Simulation summary

We ran HSE06 on CrF3·3H2O (space group R3m) and found that its computed least direct gap is 5.88 eV. We ran MS2 on CdSnSe$_2$ (space group #123) and found that its computed band gap is 0.00 eV. We ran r2SCAN+rVV10 with HSE06 band edges on the monoclinic Pb$_2$O$_3$ (100)/orthorhombic CaSnO$_3$ (001) heterojunction and found that its valence offset (film less substrate) is 1.78 eV and its conduction offset (film less substrate) is -0.441 eV. We ran r²SCAN on SrGaH5 (space group Pnma) and found that its electronic permittivity is 3.67, its refractive index is 1.92, its birefringence is 0.066, its reflectance below the gap is 0.099, its electronic polarisability is 9.90 Å³ per formula unit and its highest polar longitudinal frequency is 1933 cm-1.